formula	space group	system	theory	result
CuGaCr4Se8 (copper gallium chromium selenide)	#216	600 K	r2SCAN	third-order anharmonic force in classically sampled thermal configurations as a percent of the harmonic force 24; percent 4-phonon contribution to τ⁻¹ of heat-carrying phonons 11; percentage of lattice thermal conductivity from wave-like tunnelling 6
Mg3SeS2	Immm	at 300 K	r2SCAN	third-order anharmonic force in classically sampled thermal configurations as a percent of the harmonic force 19; percent 4-phonon contribution to τ⁻¹ of heat-carrying phonons 11; percentage of lattice thermal conductivity from wave-like tunnelling 4
alpha-VO4Te	#14	600 K	r²SCAN+U	third-order anharmonic force in classically sampled thermal configurations as a percent of the harmonic force 20; percent 4-phonon contribution to τ⁻¹ of heat-carrying phonons 7; percentage of lattice thermal conductivity from wave-like tunnelling 14
CrInTeO6	#163	300 K	r²SCAN+U	third-order anharmonic force in classically sampled thermal configurations as a percent of the harmonic force 13; percent 4-phonon contribution to τ⁻¹ of heat-carrying phonons 3; percentage of lattice thermal conductivity from wave-like tunnelling 2
RbSm3F10 (rubidium samarium fluoride)	#225	300 K	r2SCAN	third-order anharmonic force in classically sampled thermal configurations as a percent of the harmonic force 19; percent 4-phonon contribution to τ⁻¹ of heat-carrying phonons 10; percentage of lattice thermal conductivity from wave-like tunnelling 15
SrHf4(AsO4)6	R-3	at 300 K	r2SCAN	third-order anharmonic force in classically sampled thermal configurations as a percent of the harmonic force 14
Cr2VMoO6 (chromium vanadium molybdenum oxide)	#146	300 K	r²SCAN+U	third-order anharmonic force in classically sampled thermal configurations as a percent of the harmonic force 15; percent 4-phonon contribution to τ⁻¹ of heat-carrying phonons 2; percentage of lattice thermal conductivity from wave-like tunnelling 1
MgSnN2	Pna21	at 600 K	r2SCAN	third-order anharmonic force in classically sampled thermal configurations as a percent of the harmonic force 22; percent 4-phonon contribution to τ⁻¹ of heat-carrying phonons 6; percentage of lattice thermal conductivity from wave-like tunnelling 1